Computed values

crystal; symmetry; theory; result
monoclinic SnSr2I6; No. 12; r2SCAN+rVV10; "cell volume V 791.0 Å³; number of atoms in the cell 18; volume per atom 43.94 Å³"
tetragonal GaSc2N3; No. 139; DFT-PBE; "unit cell volume 133.4 Å³; number of formula units Z 2"
AlAsO4; Cmmm; PBEsol+D3; unit cell volume (12 atoms) 108.7 Å³
rhombohedral ordered In0.25Ga0.75P0.25Sb0.75; No. 160; rev-vdW-DF2; "volume of the conventional unit cell (hexagonal axes, 24 atoms) 698.7 Å³; volume per atom 29.11 Å³"
rhombohedral iridium trioxide (IrO3); No. 167; DFT-r2SCAN; "unit cell volume (hexagonal axes, Z = 6) 255.2 Å³; volume per atom 10.63 Å³"
rhombohedral SiGe; No. 166; DFT-PBE; "cell volume (hexagonal axes) 263.7 Å³; number of formula units Z 6"
orthorhombic La4Se3O4; No. 38; DFT (LDA); cell volume (Z = 2) 444.0 Å³
monoclinic MgSbSe2Br; No. 12; SevenNet-0 (machine-learned potential); "cell volume V (20 atoms) 564.5 Å³; volume per atom 28.23 Å³"
MgLaAlO4; I4mm; DFT-PBEsol; "unit cell volume 165.8 Å³; number of formula units Z 2"
CuBe2O3; P42/mmc; r2SCAN+U; unit cell volume (Z = 2) 96.72 Å³
cubic SnPtCdLi; No. 216; PET-OMAD-S (machine-learned potential); "conventional cell volume (Z = 4) 274.1 Å³; volume per atom 17.13 Å³"
BaRhAl4Si2; P4/mmm; DFT-r2SCAN; "cell volume (8 atoms) 152.6 Å³; volume per atom 19.07 Å³"
hR24-tungsten triboride; -; HISS+SOC; unit cell volume (hexagonal axes, 24 atoms) 215.1 Å³
orthorhombic lead zirconium oxide (PbZrO3); No. 38; DFT-r2SCAN; conventional cell volume (10 atoms) 146.9 Å³
EuPo; Fm-3m; r2SCAN+rVV10; "unit cell volume 296.7 Å³; number of formula units Z 4"
Ir3Ga2S2; R-3m; DFT-r2SCAN; unit cell volume (hexagonal axes, 21 atoms) 338.9 Å³
trigonal ordered Hg0.75Zn0.25S0.5Te0.5; No. 156; Stillinger-Weber (force field); volume of the unit cell (8 atoms) 222.0 Å³
InAlO3; R3m; DFT-r2SCAN; volume of the conventional unit cell (hexagonal axes, 15 atoms) 163.0 Å³
antiperovskite AlSc3C; No. 221; DFT (LDA); "volume of the conventional unit cell 86.54 Å³; number of atoms in the cell 5"
ZrReSe4; P-6m2; PBE+D3(BJ); volume of the unit cell (Z = 1) 131.7 Å³
orthorhombic TiTl2O3; No. 62; DFT-r2SCAN; "unit cell volume 464.2 Å³; number of formula units Z 4; volume per atom 19.34 Å³"
monoclinic ZnNi5B4; No. 12; DFT-PBE; "volume of the unit cell (40 atoms) 357.6 Å³; volume per atom 8.940 Å³"
orthorhombic GaCuAsCl; No. 24; DFT-PBE; "cell volume V 374.2 Å³; number of formula units Z 4; volume per atom 23.39 Å³"
monoclinic LiLaC2O6; No. 15; r2SCAN+rVV10; "conventional cell volume 447.2 Å³; number of atoms in the cell 40; volume per atom 11.18 Å³"